r2SCAN meta-GGA run on CMoNTa [No. 25] finished: volume of the unit cell = 42.36 Å³, number of formula units Z = 1, volume per atom = 10.59 Å³
r²SCAN+rVV10 run on RbGeBr3 [Ama2] finished: unit cell volume (20 atoms) = 694.2 Å³, volume per atom = 34.71 Å³
r²SCAN+rVV10 run on Ag₂Br₆Ti [No. 162] finished: cell volume V = 234.9 Å³, number of atoms in the cell = 9
DFT (PBEsol) run on Au₃Li [No. 139] finished: unit-cell volume (Z = 2) = 127.8 Å³